chalcopyrite CdSiSb₂, (114) surface
functional: r2SCAN+rVV10
remark: may be polar
surface energy: 0.71 J/m2

Ag₈Mg₁₆Al₇AsTe₃₂ in No. 121
functional: HSEsol
volume: 31.6 Å³/atom

Sr2TiF7 in P21/c
functional: r2SCAN+U
energy above hull: 0.0 meV/atom
density: 4.41 g/cm³

TlGeTe2 in P-421m
functional: r2SCAN+rVV10
calculated least direct gap: 0.76 eV

ThCd2 in P6/mmm
functional: r2SCAN meta-GGA
mean Bader basin volume (Th): 26.8 Å³
mean Bader basin volume (Cd): 24.7 Å³

Nb6Mo5Zn in Immm
functional: r2SCAN meta-GGA
unscreened plasma energy of free electrons: 4.71 eV
least unscreened plasma energy over polarisations: 4.36 eV
lowest plasmon: 11.78 eV
plasmonic quality −ε1/ε2 at 633 nm: 0.16
sunlight absorbed by an opaque piece: 34 %
daylight through a 10 nm film: 15 %

HfNi₆Al in No. 123
functional: r2SCAN meta-GGA
quadrupole coupling size (Al): 0.563 MHz
highest NQR line (Al): 0.169 MHz

scheelite-type KTcO₄, excess electron self-trapped as a small polaron
functional: r2SCAN meta-GGA
trapping energy: 0.62 eV
level below conduction band: 1.52 eV
distortion energy: 0.90 eV
hopping barrier: 0.24 eV

K₂H₇P₃O₉ in No. 2, hole transport
functional: HSE06 + spin-orbit coupling
remark: The holes are so heavy that they may hop rather than move in bands, which the calculation assumes
Seebeck coefficient at 300 K (doping 1e+18 per cm³): 727 μV/K
Seebeck coefficient at 300 K (doping 1e+19 per cm³): 529 μV/K
Seebeck coefficient at 300 K (doping 1e+20 per cm³): 330 μV/K
Seebeck coefficient at 300 K (doping 1e+21 per cm³): 131 μV/K

AgPdO₂ in No. 12
functional: r2SCAN meta-GGA
formation energy: -0.41 eV/atom

BaIrO₄ in No. 15
functional: DFT (PBEsol)
volume: 16.2 Å³/atom

Zr₅N₆ in No. 12
functional: r2SCAN, from the optical spectrum
plasma energy of the free electrons: 4.51 eV